## Cu3Ti4W (P4/mmm)
DFT-PBEsol results
net magnetic moment μ: 0.23 Bohr magnetons per atom

## CLaO (C2/m)
DFT-r2SCAN results
zz component of the La electric-field-gradient tensor in its principal axis system: 4.38 ×10²¹ V/m²
La quadrupolar asymmetry parameter ηQ: 0.17
size of the La NMR quadrupolar coupling CQ: 21.8 MHz
position of the highest-frequency peak in the lanthanum NQR spectrum: 4.66 MHz
zz component of the C electric-field-gradient tensor in its principal axis system: -6.56 ×10²¹ V/m²
C quadrupolar asymmetry parameter ηQ: 0.01